Simulation summary

Crystal & Space group & System & Method & Remark & Result \\
\hline
LiBa₄TaNb₂O₁₂ & #139 & - & DFT-LDA & doubtful: it includes the strain energy of another functional's geometry & formation energy from the elements -3.22 eV/atom \\
Ag₃MoBr₈ & #21 & - & r2SCAN+U+rVV10 & - & formation energy from the elements -0.51 eV/atom \\
Mn2GaCrO6 & P1 & - & r2SCAN+U shifted to the HSE06 gap & - & calculated onset–gap separation (E_onset − E_gap) 0.02 eV; direct optical absorption onset E_onset at 10 μm⁻¹ 2.68 eV; direct optical absorption coefficient α at λ = 589 nm 0.00 per μm; theoretical maximum power conversion efficiency of a 0.5 μm thick solar cell from direct absorption 10.7 % \\
lanthanum oxyselenide & #164 & small hole polaron & r2SCAN meta-GGA & - & trapping energy E_trap 0.03 eV; energy level above the valence band maximum 0.63 eV; distortion energy E_dist 0.60 eV \\